Computed values

## rhombohedral Pt₆Al₈Si (space group R-3)
PET-MAD-S 1.6 (machine-learned potential) results
unit-cell volume (hexagonal axes, Z = 3): 715.1 Å³
volume per atom: 15.89 Å³

## Na16Eu6C (space group Im-3m)
PBE+U results
unit-cell volume: 1740 Å³
number of atoms in the cell: 46

## tetragonal SbTe₃ (space group P4/mmm)
PBEsol results
unit-cell volume (Z = 1): 123.2 Å³

## tetragonal Ba₂Au₂CoO₂Se₂ (space group I4/mmm)
PBEsol results
unit-cell volume: 339.0 Å³
number of atoms in the cell: 18

## orthorhombic ScPtCd (space group Cmcm)
r2SCAN results
unit-cell volume (12 atoms): 226.4 Å³

## monoclinic MgAgScSe₃ (space group Cm)
PET-OMat-S+D3(BJ) (machine-learned potential) results
unit-cell volume (Z = 2): 320.1 Å³

## orthorhombic Fe₅Ni₃ (space group C222)
PBEsol results
unit-cell volume (16 atoms): 174.7 Å³
volume per atom: 10.92 Å³

## tetragonal Mg₃Hg₂Se₅ (space group I-4m2)
r2SCAN results
unit-cell volume: 551.2 Å³
number of formula units Z: 2

## triclinic Ag₂HgGeTeSSe₂ (space group P1)
HSE06 results
unit-cell volume: 217.4 Å³
number of atoms in the cell: 8
volume per atom: 27.17 Å³

## tetragonal Ti₄CN₂ (space group I4/mmm)
r2SCAN results
unit-cell volume (Z = 2): 154.6 Å³
volume per atom: 11.04 Å³

## orthorhombic CrWPt₈Pd₂ (space group Fmmm)
r2SCAN+rVV10 results
unit-cell volume (Z = 4): 713.4 Å³

## tetragonal Ge₃SnSeTe₃ (space group P4/mmm)
OFR2 results
unit-cell volume (8 atoms): 210.0 Å³

## rhombohedral La₂ZnSnO₆ (space group R-3)
MACE-MPA-0 (machine-learned potential) results
unit-cell volume (hexagonal axes, 30 atoms): 401.7 Å³
volume per atom: 13.39 Å³

## hexagonal Ca₂SrCl₆ (space group P-62m)
MACE-MPA-0+D3(BJ) (machine-learned potential) results
unit-cell volume (Z = 1): 213.1 Å³

## tetragonal SiGe (space group I-4m2)
PBEsol results
remark: doubtful
unit-cell volume (4 atoms): 66.55 Å³

## orthorhombic LiLaSn₂ (space group Cmcm)
r2SCAN results
unit-cell volume (Z = 4): 405.1 Å³

## tetragonal ZrVC₂ (space group P4/mmm)
PBEsol results
unit-cell volume (4 atoms): 43.33 Å³

## tetragonal BaFeO₄ (barium ferrate(VI)) (space group I4₁/a)
r2SCAN results
unit-cell volume (24 atoms): 370.8 Å³

## tetragonal VNi₂ (space group I4/mmm)
MS-PBEl results
unit-cell volume: 67.83 Å³
number of formula units Z: 2

## rhombohedral Ba₆Sn₂NBr (space group R-3)
r2SCAN results
unit-cell volume (hexagonal axes, 30 atoms): 1177 Å³

## orthorhombic CsCdI₂Br (space group Fmmm)
MACE-MPA-0 (machine-learned potential) results
unit-cell volume: 1655 Å³
number of formula units Z: 8

## rhombohedral GeSb₂Se₄ (space group R3m)
r2SCAN+D4 results
unit-cell volume (hexagonal axes, 21 atoms): 548.9 Å³

## tetragonal Ni₂Zr₃B₂N₃ (space group I4/mmm)
r2SCAN results
unit-cell volume (20 atoms): 212.6 Å³
volume per atom: 10.63 Å³

## CuMn2O4 (space group Imma)
r2SCAN+U results
unit-cell volume (Z = 4): 294.0 Å³